Sn4Te5S in No. 12
functional: r2SCAN+rVV10
conventional cell volume: 607.9 Å³
number of formula units Z: 2

SrLaCuSi3 in No. 69
functional: r²SCAN
unit cell volume (48 atoms): 1051 Å³
volume per atom: 21.89 Å³